compound; symmetry; functional; average of the 6 shortest interatomic distances from the Ta site [Å]
HfTa₃N₄; C2/m, monoclinic; r2SCAN; 2.241